Within PET-OMat-S (machine-learned potential), CoTaSi2 in Pmmm is found to have a cell volume V of 53.40 Å³, a number of formula units Z of 1 and a volume per atom of 13.35 Å³. Within r²SCAN+SOC, Nb2GaAl3 in R-3m is found to have a cell volume V (hexagonal axes) of 280.7 Å³ and a number of formula units Z of 3. CuIr2O5 in P2/m was studied in DFT (r2SCAN), where its cell volume V equals 173.8 Å³, its number of formula units Z equals 2 and its volume per atom equals 10.86 Å³. Within PBE+U, Sr2Fe2O5 in Cc is found to have a cell volume V (Z = 4) of 505.1 Å³.